DFT results

Stillinger-Weber (force field) gives R8 Si (R-3) a cell volume (hexagonal axes) of 431.9 Å³, a number of atoms in the cell of 24 and a volume per atom of 18.00 Å³. PET-MAD-S 1.6 (machine-learned potential) predicts that PbMgCdSn2S5 (Amm2) has a unit cell volume (40 atoms) of 928.7 Å³. rev-vdW-DF2 gives NbW3Te8 (Pm) a unit-cell volume of 308.4 Å³ and a number of atoms in the cell of 12. r²SCAN+rVV10 predicts that LiCaI3 (lithium calcium iodide) (R3c) has a cell volume (hexagonal axes) of 1049 Å³ and a number of formula units Z of 6. PET-OMat-S (machine-learned potential) predicts that In5Al2Sb7 (indium aluminum antimonide) (R3m) has a unit cell volume (hexagonal axes, Z = 3) of 1455 Å³. r²SCAN+rVV10 predicts that MgHg2Cd2Te5 (magnesium mercury cadmium telluride) (I-4m2) has a volume of the unit cell of 688.0 Å³ and a number of formula units Z of 2. PET-MAD-S 1.6 (machine-learned potential) gives intermetallic ZrPd2 (Fmmm) a unit cell volume (12 atoms) of 205.7 Å³. rSCAN predicts that fluorite-type SrCl2 (Fm-3m) has a unit-cell volume of 340.5 Å³, a number of atoms in the cell of 12 and a volume per atom of 28.37 Å³. CHGNet 0.3.0 (machine-learned potential) gives rock-salt MgSe a volume of the unit cell (Z = 4) of 166.2 Å³. HSE06 predicts that In4N3Sb (Pm) has a unit-cell volume of 154.0 Å³, a number of formula units Z of 1 and a volume per atom of 19.25 Å³. LDA predicts that ZnAl2Se4 (zinc aluminum selenide) (P-42m) has a volume of the conventional unit cell of 158.0 Å³, a number of atoms in the cell of 7 and a volume per atom of 22.57 Å³. r²SCAN+U gives LiCr2F6 (lithium chromium fluoride) (P1) a unit cell volume of 106.0 Å³ and a number of formula units Z of 1. PBEsol predicts that anti-K2NiF4-type Ba4Sb2O has a unit cell volume of 489.8 Å³ and a number of atoms in the cell of 14. HSE06 predicts that wurtzite InN (P6_3mc) has a unit cell volume (Z = 2) of 61.87 Å³. r²SCAN+rVV10 predicts that CdIn2SiP4 (I-42m) has a conventional cell volume of 371.5 Å³ and a number of formula units Z of 2. r2SCAN predicts that intermetallic Sr2Au2Sn (P4/mbm) has a cell volume V (Z = 2) of 276.3 Å³.